[r2SCAN meta-GGA] Ta2NbO7F (Cmmm): absolute value of eQV_zz/h at the niobium nucleus = 136 MHz, maximum niobium nuclear quadrupole resonance (NQR) frequency = 21.7 MHz, V_zz(F) = 14.2 ×10²¹ V/m², EFG asymmetry parameter η at the F site = 0.08
[r²SCAN+rVV10] monolayer MoS2 contacted by Ag(100): rigid work of separation = 0.772 J m-2, equilibrium interlayer distance d_eq = 2.60 Å, contact work function = 4.36 eV
[r²SCAN+rVV10 with HSE06 band edges] Fm-3m NaCl(100) on I-42d CuInSe2(101), fit 3: valence band offset E_v(film) − E_v(substrate) = -2.51 eV, conduction band offset E_c(film) − E_c(substrate) = 3.44 eV
[r²SCAN+D3(BJ)] Hf3Ti2S10 (C2/m), 2D sheet, 2 layers: valence band maximum below the vacuum level = 6.4 eV
[DD-r²SCANH] Y2O3 (Pbcn), at 20 GPa: calculated bandgap energy = 7.2 eV; vs expt.: Y2O3 (cubic, Ia-3) at ambient pressure: band gap = 5.6 eV
[HSE06 hybrid DFT] Sr2ZrO4 (1 0 1) surface (Pbam), top layer O, then O and Sr, from the bulk band edges: surface electron affinity = 0.2 eV
[r2SCAN meta-GGA] La5Pt2Ge5 (C2/m): unscreened plasma energy of the conduction electrons = 1.94 eV, smallest eigenvalue of the unscreened plasma frequency tensor = 1.53 eV, lowest plasmon energy ħω_pl = 13.65 eV, percentage of solar radiation absorbed by an opaque slab = 48 %, luminous transmittance T_lum for a 10 nm thin film = 29 %, width of the hyperbolic region = 0.00 eV
[r2SCAN meta-GGA] NaBN2H6 (P21/c): high-frequency relative permittivity = 2.44, ionic contribution to the dielectric constant = 1.98, optical refractive index = 1.56, birefringence δ = 0.029, R (below E_g) = 0.048, electronic polarizability volume = 6.91 Å³ per formula unit